Simulation summary

Task: estimate the r²SCAN+rVV10 result for SnAu₂BaSeS₃ (P1) (absolute temperature 300 K).
Answer: frequency at which the normalised accumulated lattice thermal conductivity reaches 50% 26 cm^-1 and frequency at which the normalised accumulated lattice thermal conductivity reaches 90% 68 cm^-1

Q: What does r2SCAN give for Lu2TiO5 (Pnma)?
A: The cell volume per atom is 12.3 Å3/atom.

Q: What does r2SCAN give for Sr₂SnO₄ (strontium orthostannate) (P4₂/ncm)?
A: The elastic stiffness C11 is 169 GPa, the elastic stiffness C12 is 95.0 GPa, the elastic stiffness C13 is 90.9 GPa, the elastic stiffness C33 is 221 GPa, the elastic stiffness C44 is 59.6 GPa and the elastic stiffness C66 is 80.3 GPa.

Q: What does HSE06 give for NiIr2O6 (P321)?
A: The theoretical spin-resolved band gap (one channel) is 2.90 eV.